Calculated properties

With vdW-DF-C09, we obtain for WMoO₆ (Pm) a unit-cell volume of 98.03 Å³ and a number of formula units Z of 1.
With r2SCAN, we obtain for Y₃Mg₂N₄Cl (R3̄m) a unit-cell volume (hexagonal axes, Z = 3) of 436.2 Å³.
Calculations on TiAu₉ (C2/m) with MACE-MPA-0 (machine-learned potential) yield a unit-cell volume (Z = 2) of 356.7 Å³.
Calculations on HoKSe₂ (R3̄m) with PBEsol yield a unit-cell volume (hexagonal axes, Z = 3) of 336.2 Å³.
Calculations on C40 VSi2 (P6422) with PET-OMat-S (machine-learned potential) yield a unit-cell volume of 115.3 Å³, a number of atoms in the cell of 9 and a volume per atom of 12.81 Å³.
Calculations on InAl₃As₄ (Amm2) with r2SCAN yield a unit-cell volume of 386.7 Å³, a number of formula units Z of 2 and a volume per atom of 24.17 Å³.
Calculations on BaSnO₂ (C2/c) with r2SCAN yield a unit-cell volume of 307.0 Å³ and a number of atoms in the cell of 16.
Calculations on Rh₄P₄SeS₃ (R3) with HSE06 yield a unit-cell volume (hexagonal axes) of 544.9 Å³ and a number of formula units Z of 3.